Computed values

## Cd4HgS5 (space group R3m)
r2SCAN+rVV10 results
cell volume V (hexagonal axes): 754.2 Å³
number of atoms in the cell: 30
volume per atom: 25.14 Å³

## baddeleyite-type HfO2
HSE06+D3 results
cell volume V (12 atoms): 135.6 Å³

## SnGaAu5 (space group P4/mmm)
r2SCAN results
cell volume V (7 atoms): 133.4 Å³

## PbGaPd5 (space group P4/mmm)
r2SCAN results
cell volume V (7 atoms): 116.5 Å³